formula & symmetry & functional & result \\
\hline
TaH (tantalum monohydride) & P3$_1$21 & DFT-PBEsol & cell volume 60.24 Å³; number of atoms in the cell 6 \\
AlZnMgBiTe$_2$ & P3m1 & r²SCAN+rVV10 & conventional cell volume 186.7 Å³; number of formula units Z 1; volume per atom 31.12 Å³ \\
Pt$_4$Co$_5$Fe & Amm2 & DFT-PBEsol & conventional cell volume (Z = 2) 253.2 Å³ \\
Al$_4$P$_3$As & Amm2 & GFN1-xTB (tight binding) & unit cell volume 342.8 Å³; number of formula units Z 2 \\
In$_2$MgCa & Fm$\bar{3}$m & SevenNet-l3i5 (machine-learned potential) & cell volume V (Z = 4) 411.1 Å³; volume per atom 25.69 Å³ \\
MoTiCrO$_6$ & P4$_2$nm & r²SCAN+U & unit-cell volume (18 atoms) 189.5 Å³ \\
Co$_2$Ca$_3$O$_7$ & Cc & r²SCAN+U & unit cell volume 534.2 Å³; number of formula units Z 4; volume per atom 11.13 Å³ \\
In$_3$AgZr$_4$ & P4/mmm & DFT-PBEsol & unit-cell volume (Z = 1) 165.5 Å³; volume per atom 20.68 Å³ \\
C15 Cr$_2$Zr & - & WC & cell volume 351.9 Å³; number of atoms in the cell 24; volume per atom 14.66 Å³ \\
PdNaKH$_4$ & I$\bar{4}$m2 & DFT-r2SCAN & unit cell volume (Z = 2) 224.4 Å³ \\
GeTi$_3$O$_8$ & Cmmm & DFT-PBEsol & unit cell volume 243.3 Å³; number of atoms in the cell 24 \\
SrGa$_2$S$_4$ (strontium gallium sulfide) & Fddd & vdW-DF3-opt2 & unit cell volume 5206 Å³; number of atoms in the cell 224 \\
LiNbO$_2$ (lithium niobite) & P6$_3$/mmc & r²SCAN+rVV10 & unit cell volume 75.44 Å³; number of formula units Z 2; volume per atom 9.430 Å³ \\
V4CrW & P2/m & DFT-PBEsol & unit cell volume (6 atoms) 78.42 Å³ \\
Co2CrSi & Fm-3m & DFT-r2SCAN & cell volume V (Z = 4) 174.6 Å³; volume per atom 10.91 Å³ \\
CsK4Cl5 & Immm & DFT-PBEsol & volume of the conventional unit cell (20 atoms) 654.3 Å³; volume per atom 32.72 Å³ \\